Simulation summary

| compound | space group | case | functional | remark | result |
|---|---|---|---|---|---|
| YbAgBi | P63mc | holes | r²SCAN + SOC | The undoped crystal's own electrons and holes change the coefficient by 10 μV/K or more up to 10²¹ per cm³ at 300 K, up to 10²¹ at 600 K and up to 10²¹ at 900 K, and the second set's often at heavier doping and lower temperature too. Those values, of which some even have their sign reversed, hang on the overlap, and on giving electrons and holes the same relaxation time. r2SCAN can close a real gap | thermoelectric power at 600 K and a carrier density of 1e+18 cm⁻³ -77 μV K⁻¹; thermoelectric power at 600 K and a carrier density of 1e+19 cm⁻³ -77 μV K⁻¹; thermoelectric power at 600 K and a carrier density of 1e+20 cm⁻³ -78 μV K⁻¹; thermoelectric power at 600 K and a carrier density of 1e+21 cm⁻³ -84 μV K⁻¹ |
| intermetallic K2Yb7 | P-3m1 | - | r²SCAN+rVV10 | - | mass density 5.99 g/cm^3; cohesive energy 1.84 eV atom⁻¹; DOS at the Fermi level 0.959 per eV per atom |
| intermetallic Ti3MoRu2 | P4/mmm | - | RPA@r²SCAN | - | ΔEf -0.51 eV atom⁻¹ |
| yttrium bismuth telluride (YBi3Te6) | P21/m | - | r²SCAN+rVV10 | - | nearest-neighbour Bi–Te distance 2.97 Å; nearest-neighbour Y–Te distance 3.15 Å |